DFT results

the francium nickel hydride Fr2NiH4 [#136] was studied in r2SCAN, where its energy separation ΔE to the next valence band equals 0.00 eV.
The neutral point defect Br_S (3-fold site) in MgMnBi2S4Br2 [#12] (calculated in a cell of 30 atoms) was studied in r2SCAN (remark: not the ground state), where its highest spin moment of any atom equals 4.466 Bohr magnetons.